Simulation summary

Task: estimate the r2SCAN+rVV10 result for R-3m KHoS2(10-14) on Pbam PbZrO3(100).
Answer: work of separation W_sep 0.837 J/m2, shortest nearest-neighbor distance across the interface 2.17 angstrom and interface dipole Δ -0.598 eV

Task: estimate the HSE06 result for K3Eu(PO4)2 (P21/m).
Answer: theoretical Eg^dir 2.84 eV